Crystal	Space group	Theory	Remark	Total spin moment [μB per formula unit]
MgNi$_2$F$_6$	P-31m, trigonal	r²SCAN	-	4.00
Pd$_2$HfTaSe$_6$	Cm, monoclinic	r2SCAN+rVV10	-	0.00
FeCoNi	P3m1, trigonal	WC	another spin order may be lower	4.55
NaCoSe$_2$	P-3m1, trigonal	r²SCAN	-	0.00
Hf$_3$O$_5$	P2$_1$/m, monoclinic	r²SCAN	-	0.00
NaMgP	P4/nmm, tetragonal	r²SCAN	-	0.00
Mn$_2$Fe$_3$Pd$_3$Ni$_2$	P4mm, tetragonal	HSEsol	not the ground state	20.86
Co8AlSi4	R-3m	r²SCAN	-	8.83
Hf$_2$SnO$_5$	Pmmn, orthorhombic	r²SCAN	-	0.00
Dy$_6$IrO$_{12}$	R-3, rhombohedral	r²SCAN	4f moments left out; the magnetic order is undecided	3.00
Li$_3$FeO$_3$	Pnma, orthorhombic	PBE+U	-	0.00
Ca$_2$IrTaO$_6$	R-3, rhombohedral	r²SCAN	-	0.00
La$_2$PdSiO$_6$	Pmma, orthorhombic	r²SCAN	-	0.00
Ir5Ge7	I4mm	r²SCAN	-	0.00
NiAuO2(NO3)	C2	r2SCAN+rVV10	the magnetic order is undecided	0.67
Bi2RuFeO6	R3	WC	another spin order may be lower	3.95
half-Heusler TiCoSb	F-43m, cubic	HSE06	-	0.00
ZrSi$_2$S$_6$	P2/m, monoclinic	r2SCAN+rVV10	-	0.00
CuGaO$_3$	C2/m, monoclinic	r²SCAN	-	0.00
LaCr3O6	C2/m	r2SCAN+U	-	0.00
skutterudite EuOs$_4$Sb$_{12}$	-	r2SCAN+rVV10	-	5.82
CuCl$_4$	C2/m, monoclinic	vdW-DF-cx	-	0.00
Sc$_6$GeS$_3$	P2$_1$/m, monoclinic	r²SCAN	-	0.00
La$_3$Th$_9$Sb$_{13}$Te$_3$	R3, rhombohedral	r2SCAN+rVV10	-	0.00
MgZnGe2AsP3	P1	r2SCAN+rVV10	-	0.00
CaHg$_2$Cl$_6$	P4$_2$/mnm, tetragonal	r2SCAN+rVV10	-	0.00
K$_2$ReN$_3$	Cmc2$_1$, orthorhombic	PBE	-	0.00
NaBiTeS	P4/nmm, tetragonal	r2SCAN+rVV10	-	0.00
Ge2Sb2S7	Fdd2	r²SCAN	-	0.00
Cu24Al5	I-43m	r²SCAN	-	0.00
AgTa3O8	Ibam	HSE06	-	0.00
bixbyite Ga$_2$O$_3$	-	r2SCAN+U	-	0.00